formula & space group & functional & result \\
\hline
Mn(BF4)2 & C2/m, No. 12 & r²SCAN+U+rVV10 & effective density of valence states at 300 K 1.4e+21 per cm³; distance to the next valence band of its spin 0.10 eV; distance to the valence top of the other spin 1.72 eV \\
Ba2NpS4 & Pbam & r²SCAN+rVV10 & effective density of valence states at 300 K 6.7e+20 per cm³; distance to the next valence band of its spin 0.00 eV; distance to the valence top of the other spin 0.75 eV \\
TbCrO4 & I4_122, No. 98 & r²SCAN+U & effective density of valence states at 300 K 6.7e+20 per cm³; distance to the next valence band of its spin 0.00 eV; distance to the valence top of the other spin 2.11 eV \\
CuSb2F12 & P-1 & r²SCAN+rVV10 & effective density of valence states at 300 K 1.4e+21 per cm³; distance to the next valence band of its spin 0.81 eV \\
Rb4YPu3O12 & I4/mmm, No. 139 & DFT (r2SCAN) & effective density of valence states at 300 K 1.9e+20 per cm³; distance to the next valence band of its spin 0.32 eV; distance to the valence top of the other spin 1.42 eV \\
CaNi(SeO4)2 & R-3 & r²SCAN+U & effective density of valence states at 300 K 3.7e+20 per cm³; distance to the next valence band of its spin 0.07 eV; distance to the valence top of the other spin 0.21 eV \\
Fe2HfSnO6 & P1, No. 1 & r²SCAN+U & effective density of valence states at 300 K 1.3e+21 per cm³; distance to the next valence band of its spin 1.13 eV; distance to the valence top of the other spin 0.03 eV \\
KNaNp2Br8 & P-1 & r²SCAN+rVV10 & effective density of valence states at 300 K 1.8e+20 per cm³; distance to the next valence band of its spin 0.05 eV; distance to the valence top of the other spin 1.91 eV \\
V6O11F & Pm, No. 6 & r²SCAN+U & effective density of valence states at 300 K 2.2e+19 per cm³; distance to the next valence band of its spin 0.23 eV; distance to the valence top of the other spin 1.33 eV \\
Ni3Sn2V(PO4)6 & R3, No. 146 & r²SCAN+U & effective density of valence states at 300 K 1.5e+21 per cm³; distance to the next valence band of its spin 0.14 eV; distance to the valence top of the other spin 0.13 eV \\
Y4U2O11 & C2, No. 5 & r²SCAN+U & effective density of valence states at 300 K 5.1e+20 per cm³; distance to the next valence band of its spin 0.04 eV; distance to the valence top of the other spin 1.11 eV \\
TlMnVF6 & C2, No. 5 & r²SCAN+U & effective density of valence states at 300 K 6.2e+20 per cm³; distance to the next valence band of its spin 0.01 eV; distance to the valence top of the other spin 1.90 eV \\
CrP3O9 & Cc & r²SCAN+U & effective density of valence states at 300 K 2.2e+20 per cm³; distance to the next valence band of its spin 0.05 eV; distance to the valence top of the other spin 0.97 eV \\
InAl2CrS6 & C2/c, No. 15 & DFT (r2SCAN) & effective density of valence states at 300 K 7.9e+19 per cm³; distance to the next valence band of its spin 0.06 eV; distance to the valence top of the other spin 0.03 eV \\